| compound | space group | case | functional | remark | result |
|---|---|---|---|---|---|
| Sr2ZnBi2 | Cmc21 | - | r²SCAN0 | - | calculated band gap 1.16 eV |
| C11H8Fe2O7S2 | P-1 | - | r²SCAN+rVV10 | - | formation energy relative to the convex hull 309 meV/atom; atomisation energy per atom 5.07 eV atom⁻¹; density ρ 1.98 g/cm3 |
| WMoTe2Se2 | P-6m2 | N on Te's site | r²SCAN+rVV10 with HSE06 band edges | - | (0/−) charge transition level above the VBM 0.53 eV; (0/−) charge transition level below the CBM 0.53 eV |
| ScZr2P2 (scandium zirconium phosphide) | P4/mbm | - | r2SCAN | - | R at λ = 450 nm 41 %; R at λ = 550 nm 47 %; R at λ = 633 nm 46 %; R at λ = 650 nm 47 % |
| Ag-Au-Al compound Ag3Au7Al2 | P-1 | - | r2SCAN | - | g(E_F) 0.28 per eV per atom |
| Cu2InGaSeS3 | P1 | temperature: 600, bands: hse06, doping: 19 | Boltzmann transport at a constant relaxation time (r²SCAN's bands fitted to HSE06's, with spin-orbit coupling) | - | thermoelectric power from the band structure alone for 10¹⁹ holes/cm³ at 600 K 481 uV/K; hole conductivity effective mass at 600 K and a carrier concentration of 10¹⁹ cm⁻³ 0.87 mₑ; complexity factor at 600 K under 10¹⁹ cm⁻³ hole doping 3.8; (S²σ)_max for hole doping (CRTA, τ = 10 fs, T = 600 K) 46.6 μW/(cm K²); best-axis power factor S²σ at optimal hole doping at 600 K for a relaxation time of 10 fs 47.4 μW/(cm K²); p-type power factor anisotropy at 600 K (best-axis peak over worst-axis value at the same doping) 1.0 |
| beta-MgAgSb | P4/nmm | - | r²SCAN + SOC | The undoped crystal's own electrons and holes change the coefficient by 10 μV/K or more up to 10²¹ per cm³ at 300 K, up to 10²¹ at 600 K and up to 10²¹ at 900 K, and the second set's often at heavier doping and lower temperature too. Those values hang on the overlap, and on giving electrons and holes the same relaxation time. r2SCAN can close a real gap. HSE06 gives these bands no gap | undoped thermopower S at room temperature with relaxation time inversely proportional to the DOS 5 uV/K; undoped thermopower S at 600 K with relaxation time inversely proportional to the DOS 5 uV/K; undoped thermopower S at 900 K with relaxation time inversely proportional to the DOS -1 uV/K |
| Li2SiF6 | P321 | valence-band holes | HSE06 + SOC | The holes are so heavy that they may hop rather than move in bands, which the calculation assumes | thermoelectric power (TEP) at room temperature with doping of 1e+18 per cubic centimetre 836 uV/K; thermoelectric power (TEP) at room temperature with doping of 1e+19 per cubic centimetre 638 uV/K; thermoelectric power (TEP) at room temperature with doping of 1e+20 per cubic centimetre 440 uV/K; thermoelectric power (TEP) at room temperature with doping of 1e+21 per cubic centimetre 245 uV/K |